compound; symmetry; theory; result
hexagonal ordered LaPdSb0.5As0.5; P-6m2; r2SCAN; "real dielectric function ε_1(633 nm) 4.7; imaginary dielectric function ε_2(633 nm) 19"
monoclinic Ga3NiSc2; Cm; r2SCAN; "real dielectric function ε_1(633 nm) 2.4; imaginary dielectric function ε_2(633 nm) 17"
cubic IrFePuU; F-43m; r2SCAN; "real dielectric function ε_1(633 nm) -3.0; imaginary dielectric function ε_2(633 nm) 51"
Sc6MgAg5; Immm; r2SCAN; "real dielectric function ε_1(633 nm) -1.5; imaginary dielectric function ε_2(633 nm) 9.0"
tetragonal MoTi2Ge; P4/mmm; r2SCAN; "real dielectric function ε_1(633 nm) 8.3; imaginary dielectric function ε_2(633 nm) 31"
Ho2Al3Si2; C2/m; r2SCAN; "real dielectric function ε_1(633 nm) 4.8; imaginary dielectric function ε_2(633 nm) 28"
hexagonal In3Mg6La2; P-62m; r2SCAN; "real dielectric function ε_1(633 nm) -5.8; imaginary dielectric function ε_2(633 nm) 19"
monoclinic RhMg2Ca8; C2/m; r2SCAN; "real dielectric function ε_1(633 nm) -7.4; imaginary dielectric function ε_2(633 nm) 6.8"
Ca2RhGe2; C2/m; r2SCAN; "real dielectric function ε_1(633 nm) 5.4; imaginary dielectric function ε_2(633 nm) 15"
tetragonal Ir4TaSr2Ge3; P-4m2; r2SCAN; "real dielectric function ε_1(633 nm) 1.0; imaginary dielectric function ε_2(633 nm) 16"
Hf2GaAl3; R-3m; r2SCAN; "real dielectric function ε_1(633 nm) 5.9; imaginary dielectric function ε_2(633 nm) 33"
trigonal InPd3Zr2; P-3m1; r2SCAN; "real dielectric function ε_1(633 nm) -0.71; imaginary dielectric function ε_2(633 nm) 12"
monoclinic In3Au2Sr2; C2/m; r2SCAN; "real dielectric function ε_1(633 nm) -9.8; imaginary dielectric function ε_2(633 nm) 15"
monoclinic Ta2TiIn2Se6; C2/m; r2SCAN+rVV10; "real dielectric function ε_1(633 nm) 4.0; imaginary dielectric function ε_2(633 nm) 11"
rhombohedral Zn16PdZr2; R3m; r2SCAN; "real dielectric function ε_1(633 nm) 0.86; imaginary dielectric function ε_2(633 nm) 20"
cubic Ru2Y; Fd-3m; r2SCAN; "real dielectric function ε_1(633 nm) -25; imaginary dielectric function ε_2(633 nm) 43"
tetragonal Zn8Pd4Sr; I4/mmm; r2SCAN; "real dielectric function ε_1(633 nm) -12; imaginary dielectric function ε_2(633 nm) 9.2"
orthorhombic Al2CuSc; Cmcm; r2SCAN; "real dielectric function ε_1(633 nm) -0.95; imaginary dielectric function ε_2(633 nm) 26"
SnBF4; P21/c; r2SCAN; "real dielectric function ε_1(633 nm) 4.8; imaginary dielectric function ε_2(633 nm) 9.3"
tetragonal ZnMo4Ti5; P4/mmm; r2SCAN; "real dielectric function ε_1(633 nm) -0.29; imaginary dielectric function ε_2(633 nm) 19"
ErRe2; P63/mmc; r2SCAN; "real dielectric function ε_1(633 nm) -8.0; imaginary dielectric function ε_2(633 nm) 30"
monoclinic CuRhLa2; P2_1/m; r2SCAN; imaginary dielectric function ε_2(633 nm) 19
tetragonal Ta5GeSi2; I4/mcm; r2SCAN; "real dielectric function ε_1(633 nm) 0.91; imaginary dielectric function ε_2(633 nm) 20"
CaTiSe3; P63/mmc; r2SCAN+rVV10; "real dielectric function ε_1(633 nm) 4.0; imaginary dielectric function ε_2(633 nm) 8.3"
orthorhombic PtMg5; Pmma; r2SCAN; "real dielectric function ε_1(633 nm) -21; imaginary dielectric function ε_2(633 nm) 9.5"
Sc3Mg3PdPt2; P-62m; r2SCAN; "real dielectric function ε_1(633 nm) -9.1; imaginary dielectric function ε_2(633 nm) 18"
orthorhombic Cu4YSi2; Cmmm; r2SCAN; "real dielectric function ε_1(633 nm) -1.9; imaginary dielectric function ε_2(633 nm) 11"
hexagonal Al3Ba4Ge5; P-6m2; r2SCAN; "real dielectric function ε_1(633 nm) 8.2; imaginary dielectric function ε_2(633 nm) 12"
tetragonal AgMn2Ti3; P4/mmm; r2SCAN; "real dielectric function ε_1(633 nm) 16; imaginary dielectric function ε_2(633 nm) 28"
CaCuBi2; P4/nmm; r2SCAN+rVV10; "real dielectric function ε_1(633 nm) -3.7; imaginary dielectric function ε_2(633 nm) 3.9"
orthorhombic InPt3Ca3; Cmcm; r2SCAN; "real dielectric function ε_1(633 nm) -3.3; imaginary dielectric function ε_2(633 nm) 10"
Sr2AgZn4Si3; P-4m2; r2SCAN; "real dielectric function ε_1(633 nm) 8.3; imaginary dielectric function ε_2(633 nm) 16"